First-principles data

NbTlNa2O4 [#121]
functional: RPA@r2SCAN
formation energy: -2.11 eV per atom

PtIrNiHf [#47]
functional: DFT (r2SCAN)
interband ε2 (3 eV): 29
interband ε2 (5 eV): 10

Ga2ZnCuBa [#119]
functional: DFT (r2SCAN)
states at the Fermi level: 0.60 per eV per atom

Ba4OI6 [#186]
functional: r2SCAN+rVV10
rms displacement at 298 K (Ba, c): 0.132 Å
rms displacement at 298 K (Ba, perpendicular to c): 0.128 Å
rms displacement at 298 K (O, c): 0.126 Å
rms displacement at 298 K (O, perpendicular to c): 0.118 Å
rms displacement at 298 K (I, c): 0.151 Å
rms displacement at 298 K (I, perpendicular to c): 0.141 Å